DFT results

Compound, Space group, Functional, Sommerfeld coefficient γ [mJ/(mol K²)]
VSeS, "R3̄m, no. 166", PBEsol+DMFT, 9.183